Calculated properties

[GGA-PBE] CsKNO8Br in #22: volume of the conventional unit cell = 891.0 Å³, number of formula units Z = 4
[r²SCAN] GdBiS3 in R3c: volume of the conventional unit cell (hexagonal axes) = 808.5 Å³, number of formula units Z = 6
[PET-OMat-S (machine-learned potential)] alpha-Ga2O3 in R-3c: volume of the conventional unit cell (hexagonal axes) = 303.0 Å³, number of formula units Z = 6, volume per atom = 10.10 Å³
[MACE-MPA-0 (machine-learned potential)] PbSnO3 in #127: volume of the conventional unit cell (Z = 2) = 139.5 Å³
[HSE06+D3] chalcopyrite-type LiPN2: volume of the conventional unit cell = 142.9 Å³, number of formula units Z = 4, volume per atom = 8.930 Å³
[WC] ordered SrSe0.5S0.5 in #123: volume of the conventional unit cell = 113.8 Å³, number of atoms in the cell = 4
[GGA-PBEsol] Na7O2(PO4) in #33: volume of the conventional unit cell (56 atoms) = 763.3 Å³
[GGA-PBEsol] W2Ru3Cu3 in Amm2: volume of the conventional unit cell = 211.2 Å³, number of atoms in the cell = 16
[PET-OMat-S (machine-learned potential)] FeNiLi2 in P4mm: volume of the conventional unit cell = 53.17 Å³, number of formula units Z = 1, volume per atom = 13.29 Å³
[GGA-PBEsol] AgCuAl6 in #123: volume of the conventional unit cell = 124.8 Å³, number of atoms in the cell = 8, volume per atom = 15.61 Å³
[r2SCAN+U] clinopyroxene CaFeGe2O6: volume of the conventional unit cell (Z = 4) = 486.8 Å³
[r2SCAN+rVV10] Pd4PbSb2As in #44: volume of the conventional unit cell = 316.3 Å³, number of formula units Z = 2, volume per atom = 19.77 Å³
[GGA-PBE] ScAlN2 in #115: volume of the conventional unit cell = 50.36 Å³, number of formula units Z = 1
[PET-OMat-S (machine-learned potential)] ScSnSe2I in I-4m2: volume of the conventional unit cell = 341.5 Å³, number of formula units Z = 2
[TPSS] CsKCaBrI3 in #44: volume of the conventional unit cell (Z = 2) = 670.7 Å³
[HSE] Ti2AuNi3Al2 in #115: volume of the conventional unit cell (8 atoms) = 108.0 Å³, volume per atom = 13.50 Å³
[GGA-PBEsol] titanite-type CaAlSiO4F: volume of the conventional unit cell = 345.0 Å³, number of atoms in the cell = 32
[r2SCAN+SOC] BaTaP2 in #166: volume of the conventional unit cell (hexagonal axes) = 268.8 Å³, number of atoms in the cell = 12
[r²SCAN] Au4MoO4 in #111: volume of the conventional unit cell (Z = 1) = 143.1 Å³
[PBE+U] Rb2LiNiF6 in #225: volume of the conventional unit cell (Z = 4) = 567.6 Å³
[PET-OMAD-S (machine-learned potential)] Sc5Sb3S in #193: volume of the conventional unit cell (18 atoms) = 370.5 Å³
[r²SCAN] half-Heusler TiIrSb: volume of the conventional unit cell (Z = 4) = 231.2 Å³
[PET-OMat-S (machine-learned potential)] Au2InCuSb2 in #160: volume of the conventional unit cell (hexagonal axes) = 422.5 Å³, number of formula units Z = 3, volume per atom = 23.47 Å³
[GGA-PBE] ZrFe6Sn6 in #191: volume of the conventional unit cell (Z = 1) = 222.6 Å³
[r²SCAN] MgZrF6 in #225: volume of the conventional unit cell (Z = 4) = 508.1 Å³
[r²SCAN] ordered Ge0.375Si0.625 in #35: volume of the conventional unit cell (16 atoms) = 336.0 Å³
[LDA] Pb3Sn3S4Se2 in #156: volume of the conventional unit cell (Z = 1) = 298.6 Å³
[GGA-PBEsol] MgIn2GeO6 in R3: volume of the conventional unit cell (hexagonal axes, Z = 3) = 331.6 Å³, volume per atom = 11.05 Å³
[MACE-MPA-0 (machine-learned potential)] SrCaHf2O6 in #225: volume of the conventional unit cell (40 atoms) = 560.0 Å³
[r²SCAN] SrScIn2 in #123: volume of the conventional unit cell = 109.2 Å³, number of atoms in the cell = 4, volume per atom = 27.30 Å³
[HSE03] RhNi2Al3 in P-3m1: volume of the conventional unit cell (6 atoms) = 74.05 Å³
[GGA-PBE] CsIO3 in #160: volume of the conventional unit cell (hexagonal axes) = 333.0 Å³, number of formula units Z = 3, volume per atom = 22.20 Å³